First-principles data

We ran r²SCAN on ZnTe and found that its adhesion work on the Mg(0001) surface (r2SCAN meta-GGA) is 0.46 J m⁻², its interface energy γ_int with the (0001) face of magnesium from r²SCAN is 0.47 J m⁻² and its r2SCAN wetting ratio with Mg(0001) is 0.379.